{"compound": "N1 Ti3 Zr1", "space_group": "Pm3̄m, cubic", "method": "r2SCAN", "DOS at EF [per eV per atom]": 0.85}
{"compound": "Au1 Zr1", "space_group": "P4/mmm, tetragonal", "method": "r2SCAN", "DOS at EF [per eV per atom]": 0.85}